When Ti5MoAl2 (I4/mmm) is calculated with r2SCAN, the elastic constant C$_{11}$ is 225 GPa, the elastic constant C$_{12}$ is 70.3 GPa, the elastic constant C$_{13}$ is 94.1 GPa, the elastic constant C$_{33}$ is 196 GPa, the elastic constant C$_{44}$ is 72.9 GPa and the elastic constant C$_{66}$ is 47.9 GPa.
When the Ni-V-Ga compound Ni$_{2}$VGa (I4/mmm, no. 139) is calculated with r2SCAN (remark: With all its spins parallel, the crystal lies 2.7 meV per spin above this order in r2SCAN, which is far less than in the model. So its spins don't follow the model, and none of these values can be relied on), the Néel temperature is 251 K, the T$_{MFA}$ is 326 K, the magnon bandwidth is 170 meV and the largest spin-wave velocity is 42 km/s.
When VRu3 (P63/mmc) is calculated with HSE06, the computed E$_{gap}$ is 0.00 eV.
We ran r2SCAN+rVV10 on C$_{16}$H$_{10}$CuN$_{12}$ (P$\bar{1}$, no. 2) and found that its computed E$_{gap}$ is 1.68 eV.